DFT results

When IrCo (Pnma, No. 62) is calculated with DFT-r2SCAN, the cell volume V (Z = 4) is 101.0 Å³.
When NaGe3P3 (Pmc21, No. 26) is calculated with DFT-r2SCAN, the cell volume V is 318.4 Å³ and the number of atoms in the cell is 14.